With HSE06 hybrid DFT, we obtain for Al_Hf-Al_Zr in ordered Hf0.5Zr0.5O2 (No. 7) (ordered alloy structure) (remark: shallow levels aren't counted) a lower limit of the stable charge-state range of -2 e. Calculations on Si_Hf-Si_Hf in HfO2 (No. 29) with HSE06 hybrid DFT (remark: shallow levels aren't counted) yield a lower limit of the stable charge-state range of -2 e. With HSE06 hybrid DFT, we obtain for Al_Si-Hf_Si in α-quartz SiO2 (No. 154) (remark: shallow levels aren't counted) a lower limit of the stable charge-state range of -1 e. With HSE06 hybrid DFT, we obtain for B_Si-F_i in zinc-blende Si0.5Ge0.5 (ordered alloy structure) (remark: B_Si–F_i can rearrange into a lower defect; shallow levels aren't counted) a lower limit of the stable charge-state range of -2 e. Calculations on Al_B-Va_B in h-BN (No. 194) with HSE06 hybrid DFT (remark: Al_B–v_B(-3) has rearranged away from the named sites; Al_B–v_B(-3) may not be converged; shallow levels aren't counted) yield a lower limit of the stable charge-state range of -3 e. With HSE06 hybrid DFT, we obtain for N_O-Va_O in A-type La2O3 (remark: a level of N_O–v_O may be missing; shallow levels aren't counted) a lower limit of the stable charge-state range of -3 e. Calculations on the Ba_Zr defect in baddeleyite (ZrO2) with HSE06 hybrid DFT (remark: shallow levels aren't counted) yield a lower limit of the stable charge-state range of -2 e. Calculations on Mg_Ti-Y_Ti in anatase TiO2 (No. 141) with HSE06 hybrid DFT (remark: shallow levels aren't counted) yield a lower limit of the stable charge-state range of -3 e.